Calculated properties

1. intermetallic Co$_{2}$Ir (space group I4/mcm): PBEsol+DMFT Sommerfeld coefficient γ 39.60 mJ/(mol K²)
2. α-Co (space group P6$_{3}$/mmc), +2% uniaxial deformation along [1-100]: PBEsol+DMFT Sommerfeld coefficient γ 13.20 mJ/(mol K²); vs measured: unstrained Co (P63/mmc): Sommerfeld coefficient = 4.5 mJ/(mol K²)
3. DyNi2Ge2 (space group I4/mmm), (100) surface, 4.0 Å film: PBEsol+DMFT Sommerfeld coefficient γ 10.665 mJ/(mol K²)
4. L12 PtPd$_{3}$: PBEsol+DMFT Sommerfeld coefficient γ 16.608 mJ/(mol K²)
5. Ti3Co5Al2 (space group P4/mmm), +2.4% biaxial strain in the (001) plane: PBEsol+DMFT Sommerfeld coefficient γ 27.34 mJ/(mol K²)
6. Sn$_{3}$VS$_{7}$Te (space group P3m1), in the unit cell of Sn$_{3}$ZrS$_{7}$Te: PBEsol+DMFT Sommerfeld coefficient γ 63.10 mJ/(mol K²)
7. Ti$_{4}$CuTe$_{8}$ (titanium copper telluride) (space group F-43m): PBEsol+DMFT Sommerfeld coefficient γ 26.38 mJ/(mol K²)
8. SrPdAuSi$_{2}$ (strontium palladium gold silicide) (space group I-4m2), -2.4% uniaxial deformation along [110]: PBEsol+DMFT Sommerfeld coefficient γ 4.865 mJ/(mol K²)
9. 2H-VS2 (space group P63/mmc): PBEsol+DMFT Sommerfeld coefficient γ 12.177 mJ/(mol K²)
10. TiPtTe4 (space group P2/m), at 6 GPa: PBEsol+DMFT Sommerfeld coefficient γ 9.594 mJ/(mol K²)
11. intermetallic Fe$_{4}$CoGa$_{5}$ (space group P4/mmm), (001)-plane biaxial strain: +1%: PBEsol+DMFT Sommerfeld coefficient γ 56.21 mJ/(mol K²)
12. intermetallic CoPtNi$_{2}$Al$_{2}$ (110) surface (space group P4mm), film 6.0 angstroms in thickness: PBEsol+DMFT (remark: doubtful: the k-mesh, or the interpolation on it, may be too coarse) Sommerfeld coefficient γ 42.822 mJ/(mol K²)
13. intermetallic Co$_{3}$Pt$_{2}$Ni (space group P3m1), in the unit cell of Ru$_{3}$Pt$_{2}$Ni: PBEsol+DMFT Sommerfeld coefficient γ 189.90 mJ/(mol K²)
14. HfTi4S3Se7 (space group P3m1): PBEsol+DMFT Sommerfeld coefficient γ 4.89 mJ/(mol K²)
15. Ba$_{2}$TiNbO$_{6}$ (barium titanium niobium oxide) (space group P4/mmm): PBEsol+DMFT Sommerfeld coefficient γ 9.27 mJ/(mol K²)
16. intermetallic PdNi$_{5}$ (space group P-6m2): PBEsol+DMFT Sommerfeld coefficient γ 171.96 mJ/(mol K²)
17. D022 NbAl$_{3}$, (110)-plane biaxial strain: -1.6%: PBEsol+DMFT Sommerfeld coefficient γ 1.536 mJ/(mol K²)
18. fluorite-type FeSi$_{2}$: PBEsol+DMFT Sommerfeld coefficient γ 9.846 mJ/(mol K²)
19. intermetallic Co$_{6}$Ru (space group C2/m): PBEsol+DMFT Sommerfeld coefficient γ 82.32 mJ/(mol K²)
20. HfZr$_{2}$NbS$_{8}$ (hafnium zirconium niobium sulfide) (space group I4/mmm): PBEsol+DMFT Sommerfeld coefficient γ 67.60 mJ/(mol K²)
21. intermetallic W$_{5}$Ta$_{4}$Co (space group P4/mmm), in the unit cell of Nb$_{5}$Ta$_{4}$Co: PBEsol+DMFT Sommerfeld coefficient γ 48.24 mJ/(mol K²)
22. Ti2Ag2C (space group R-3m): PBEsol+DMFT Sommerfeld coefficient γ 6.645 mJ/(mol K²)
23. intermetallic Co$_{4}$CuIn$_{5}$ (space group P4/mmm): PBEsol+DMFT Sommerfeld coefficient γ 31.74 mJ/(mol K²)
24. intermetallic CoNi$_{7}$ (space group Fm-3m): PBEsol+DMFT Sommerfeld coefficient γ 178.08 mJ/(mol K²)
25. ordered Ta$_{0.5}$Nb$_{0.5}$W (space group Pmmm): PBEsol+DMFT Sommerfeld coefficient γ 3.496 mJ/(mol K²)
26. Co2Pt2Ni3 (space group C2/m), +1.6% uniaxial strain along [010]: PBEsol+DMFT Sommerfeld coefficient γ 108.15 mJ/(mol K²)
27. Ni$_{5}$SiAs (space group P4/mmm), -0.5% uniaxial deformation along [001]: PBEsol+DMFT Sommerfeld coefficient γ 12.838 mJ/(mol K²)
28. NbZr$_{5}$N$_{6}$ (niobium zirconium nitride) (space group P4/mmm): PBEsol+DMFT Sommerfeld coefficient γ 9.17 mJ/(mol K²)
29. intermetallic Co$_{2}$In$_{2}$Cu (space group R3m): PBEsol+DMFT Sommerfeld coefficient γ 82.15 mJ/(mol K²)
30. TaCoTe2 (space group P21/c): PBEsol+DMFT Sommerfeld coefficient γ 6.980 mJ/(mol K²)
31. intermetallic WRu$_{5}$ (10-10) surface (space group P-62m), film 4.1 angstroms in thickness: PBEsol+DMFT Sommerfeld coefficient γ 24.756 mJ/(mol K²)
32. intermetallic TiPt$_{5}$ (space group Cmmm): PBEsol+DMFT Sommerfeld coefficient γ 11.838 mJ/(mol K²)